Calculated properties

| crystal | symmetry | system | functional | remark | result |
|---|---|---|---|---|---|
| orthorhombic Sn₂Si₂CGe₃ | Amm2, No. 38 | at a pressure of 6 GPa | r2SCAN | - | frequency of the lowest Γ-point optical mode (negative values denote imaginary frequencies) 41.85 cm^-1 |
| monoclinic ordered Al₀.₅In₀.₅P₀.₂₅As₀.₇₅ | C2/m, No. 12 | (001) in-plane biaxial strain of +3.6% | PBEsol | - | frequency of the lowest Γ-point optical mode (negative values denote imaginary frequencies) 43.95 cm^-1 |
| orthorhombic Y₂Au₂In | Cmmm, No. 65 | - | r2SCAN | - | frequency of the lowest Γ-point optical mode (negative values denote imaginary frequencies) 64.93 cm^-1 |
| tetragonal MnFe₂Co₃ | P4/mmm, No. 123 | +2.4% biaxial (110) strain at constant perpendicular cell length | MACE-MPA-0 (machine-learned potential) | - | frequency of the lowest Γ-point optical mode (negative values denote imaginary frequencies) 128.5 cm^-1 |
| orthorhombic SrPbSb₂O₄Cl₂ | Amm2, No. 38 | - | HISS+SOC | - | frequency of the lowest Γ-point optical mode (negative values denote imaginary frequencies) 71.06 cm^-1 |
| tetragonal Al₃P₂Sb | I4̄m2, No. 119 | uniaxially strained by -1% along [001] | r2SCAN | - | frequency of the lowest Γ-point optical mode (negative values denote imaginary frequencies) 90.22 cm^-1; average κ_L at 300 K 35.46 W m-1 K-1; lattice contribution to the thermal conductivity normal to the c axis at 300 K 41.60 W m-1 K-1; directionally averaged lattice thermal conductivity at 300 K without isotope scattering 36.02 W m-1 K-1 |
| trigonal ordered MoS₀.₂₅Te₁.₇₅ | P3m1, No. 156 | - | rVV10 | - | frequency of the lowest Γ-point optical mode (negative values denote imaginary frequencies) 15.18 cm^-1 |
| hexagonal gold(III) fluoride (AuF₃) | P6₃22, No. 182 | - | r2SCAN | doubtful | frequency of the lowest Γ-point optical mode (negative values denote imaginary frequencies) -118.9 cm^-1 |
| IrMnTe4 | P2/m | - | rVV10 | - | frequency of the lowest Γ-point optical mode (negative values denote imaginary frequencies) 60.24 cm^-1 |
| tetragonal HgTaPd | P4/nmm, No. 129 | at the lattice parameters of HgHfPd | PBEsol | - | frequency of the lowest Γ-point optical mode (negative values denote imaginary frequencies) 40.05 cm^-1 |
| cubic ordered LaIn₀.₅Al₀.₅ | Fm3̄m, No. 225 | - | SevenNet-0 (machine-learned potential) | - | frequency of the lowest Γ-point optical mode (negative values denote imaginary frequencies) 68.59 cm^-1 |
| trigonal ScZrN | P3m1, No. 156 | - | PET-OMAD-S (machine-learned potential) | - | frequency of the lowest Γ-point optical mode (negative values denote imaginary frequencies) 191.2 cm^-1 |
| cubic In₄N₃P | P4̄3m, No. 215 | - | PBEsol | - | frequency of the lowest Γ-point optical mode (negative values denote imaginary frequencies) 92.67 cm^-1; average κ_L at 300 K 30.55 W m-1 K-1; directionally averaged lattice thermal conductivity at 300 K without isotope scattering 30.65 W m-1 K-1 |
| cubic PtSi₂ | Fm3̄m, No. 225 | - | LDA | - | frequency of the lowest Γ-point optical mode (negative values denote imaginary frequencies) 256.0 cm^-1 |
| ScAgGa | P-6m2 | +1.5% uniaxial strain along [1-100] | HISS | - | frequency of the lowest Γ-point optical mode (negative values denote imaginary frequencies) 96.61 cm^-1 |
| rhombohedral Na₂MnSnCl₆ | R3, No. 146 | at the lattice parameters of Na₂MnSnBr₆ | HSE06 | - | frequency of the lowest Γ-point optical mode (negative values denote imaginary frequencies) 19.12 cm^-1 |